r²SCAN gives Ga3AsP2 (Imm2) a conduction-band effective mass of 0.30 m_e.
r²SCAN+rVV10 gives PbCdSSe (R3m) (+3% biaxial strain in (0001), no Poisson relaxation) a conduction-band effective mass of 0.26 m_e.
GGA-PBEsol gives ordered Cd₀.₅Mg₀.₅S (P3m1) a conduction-band effective mass of 0.19 m_e.
GGA-PBE predicts that NaCl-type CaS (+2.4% [001] uniaxial strain) (remark: doubtful) has a conduction-band effective mass of 0.43 m_e.
DFT-LDA predicts that ZrOS (P213) has a conduction-band effective mass of 0.83 m_e.
GGA-PBEsol gives YGaN₂ (P4̄m2) (biaxial ε_∥ = -0.75%, (110) plane) a conduction-band effective mass of 0.22 m_e.
GGA-PBEsol gives PbZnS₂ (P4̄m2) a conduction-band effective mass of 0.34 m_e.
GGA-PBEsol predicts that Ge4SSe2Te (Pm) (+4.5% uniaxial strain along [001], other dimensions held) has a conduction-band effective mass of 0.29 m_e.
GGA-PBEsol predicts that NaH (Fm3̄m) has a conduction-band effective mass of 0.46 m_e.
r²SCAN+rVV10 predicts that Zn₂Al₃Sb₃Se₂ (Imm2) has a conduction-band effective mass of 0.14 m_e.
r²SCAN+rVV10 gives SrMg₂N₂ (P6₃/mmc) a conduction-band effective mass of 0.25 m_e.
GGA-PBE predicts that NaBaGaF₆ (P312) has a conduction-band effective mass of 0.58 m_e.